Simulation summary

| formula | symmetry | functional | volume [A^3/atom] |
|---|---|---|---|
| Ta2MoCo9 | P-3m1 | MACE-MPA-0 (machine-learned potential) | 12.0 |
| TaTi2C | Cmmm | PET-OMat-S (machine-learned potential) | 14.5 |
| Sr2TiIrO6 | C2/m | MACE-MPA-0 (machine-learned potential) | 12.5 |
| Rb2Zn(CO3)2 | C2/m | r2SCAN | 15.4 |